{"formula": "ScMoB3", "sg": "I4_1/amd, No. 141", "xc": "r2SCAN", "density [g/cm³]": 5.81, "cohesive energy [eV/atom]": 6.37, "states at Fermi level [per eV per atom]": 0.15}
{"formula": "Mn3ZnC", "sg": "Pm-3m, No. 221", "xc": "r2SCAN", "density [g/cm³]": 6.43, "cohesive energy [eV/atom]": 3.87, "states at Fermi level [per eV per atom]": 0.38}
{"formula": "LaMgPTe", "sg": "P6_3mc, No. 186", "xc": "r2SCAN", "density [g/cm³]": 4.42, "energy above competing phases [meV/atom]": 92, "cohesive energy [eV/atom]": 4.17}
{"formula": "VWB4", "sg": "P6/mmm", "xc": "r2SCAN", "density [g/cm³]": 9.33, "cohesive energy [eV/atom]": 6.65, "states at Fermi level [per eV per atom]": 0.40}
{"formula": "Tl2BaIn2I6", "sg": "I4/mmm, No. 139", "xc": "r²SCAN+rVV10", "density [g/cm³]": 5.85, "cohesive energy [eV/atom]": 2.88}
{"formula": "Ge2Cl3F", "sg": "Cm, No. 8", "xc": "r²SCAN+rVV10", "density [g/cm³]": 2.91, "energy above competing phases [meV/atom]": 75, "cohesive energy [eV/atom]": 3.36}
{"formula": "CaFe2HgAs2", "sg": "P4mm, No. 99", "xc": "r2SCAN", "density [g/cm³]": 6.99, "energy above competing phases [meV/atom]": 51, "cohesive energy [eV/atom]": 3.37, "states at Fermi level [per eV per atom]": 0.20}
{"formula": "HgGa2Te4 (mercury gallium telluride)", "sg": "C2/m, No. 12", "xc": "r²SCAN+rVV10", "density [g/cm³]": 6.40, "energy above competing phases [meV/atom]": 52, "cohesive energy [eV/atom]": 2.70, "experiment": "HgGa2Te4 (phase not stated): density = 6.481 g/cm³ (X-ray diffraction)"}
{"formula": "Y2CoGa8", "sg": "P4/mmm, No. 123", "xc": "r2SCAN", "density [g/cm³]": 6.77, "energy above competing phases [meV/atom]": 20, "cohesive energy [eV/atom]": 3.72, "states at Fermi level [per eV per atom]": 0.33}
{"formula": "MgMo3SeS3", "sg": "P-1", "xc": "r2SCAN", "density [g/cm³]": 5.39, "energy above competing phases [meV/atom]": -18, "cohesive energy [eV/atom]": 4.70}
{"formula": "CdZnCl4", "sg": "C2/m", "xc": "r²SCAN+rVV10", "density [g/cm³]": 3.88, "energy above competing phases [meV/atom]": 17, "cohesive energy [eV/atom]": 2.79}
{"formula": "MnPdAu", "sg": "P4/nmm, No. 129", "xc": "r2SCAN", "density [g/cm³]": 12.44, "cohesive energy [eV/atom]": 3.93, "states at Fermi level [per eV per atom]": 0.302}
{"formula": "1T'''-molybdenum disulphide", "xc": "r²SCAN+rVV10", "density [g/cm³]": 4.82, "energy above competing phases [meV/atom]": 191, "cohesive energy [eV/atom]": 4.85, "experiment": "MoS2 (P63/mmc): cohesive energy = 5.18 eV per atom; MoS2 (hexagonal, molybdenite, P63/mmc): density = 5.06 g/cm³ (288 K)"}
{"formula": "LiHg2Sn", "sg": "P4/mmm, No. 123", "xc": "r2SCAN", "density [g/cm³]": 9.94, "cohesive energy [eV/atom]": 1.56, "states at Fermi level [per eV per atom]": 0.34}
{"formula": "SrCuScS3", "sg": "Cmcm", "xc": "r2SCAN", "density [g/cm³]": 4.03, "energy above competing phases [meV/atom]": -46, "cohesive energy [eV/atom]": 4.96}
{"formula": "CsTlO2", "sg": "R-3m, No. 166", "xc": "r2SCAN", "density [g/cm³]": 8.31}
{"formula": "SrCaRe2O6", "sg": "Pmn2_1, No. 31", "xc": "r2SCAN", "density [g/cm³]": 8.16, "cohesive energy [eV/atom]": 5.90}
{"formula": "ZrBrCl", "sg": "Pnma, No. 62", "xc": "r²SCAN+rVV10", "density [g/cm³]": 4.88, "energy above competing phases [meV/atom]": -1, "cohesive energy [eV/atom]": 4.70}
{"formula": "MgIr4Zn3", "sg": "P4/mmm, No. 123", "xc": "r2SCAN", "density [g/cm³]": 14.89, "cohesive energy [eV/atom]": 4.53, "states at Fermi level [per eV per atom]": 0.83}
{"formula": "Rb2BaC4", "sg": "P-3m1, No. 164", "xc": "r2SCAN", "density [g/cm³]": 3.16, "energy above competing phases [meV/atom]": 221, "cohesive energy [eV/atom]": 4.73}
{"formula": "RhIr3S6", "sg": "Pc, No. 7", "xc": "r2SCAN", "density [g/cm³]": 9.17, "energy above competing phases [meV/atom]": -2, "cohesive energy [eV/atom]": 4.99}
{"formula": "TbMgAg", "sg": "P-62m", "xc": "PBE", "density [g/cm³]": 6.76, "energy above competing phases [meV/atom]": -39, "states at Fermi level [per eV per atom]": 0.81}
{"formula": "NbRh", "sg": "P4/mmm, No. 123", "xc": "PBE", "density [g/cm³]": 10.24, "energy above competing phases [meV/atom]": -15, "cohesive energy [eV/atom]": 6.78, "states at Fermi level [per eV per atom]": 0.85}
{"formula": "FrUTaO6", "sg": "Pnma, No. 62", "xc": "r2SCAN", "density [g/cm³]": 7.71, "energy above competing phases [meV/atom]": -37}